First-principles data

Compound & Symmetry & Theory & Result \\
\hline
Os2Rh2Ir & R-3m & r2SCAN & unit cell volume (hexagonal axes, 15 atoms) 209.4 Å³ \\
MoC & P63/mmc & SevenNet-0 (machine-learned potential) & unit cell volume 42.12 Å³; number of atoms in the cell 4 \\
NaCl-type lanthanum monotelluride & - & PBE+D3(BJ) & unit cell volume 265.0 Å³; number of atoms in the cell 8 \\
monoclinic Au2Ba3OSr & C2/m & MACE-MPA-0 (machine-learned potential) & unit cell volume 466.4 Å³; number of atoms in the cell 14 \\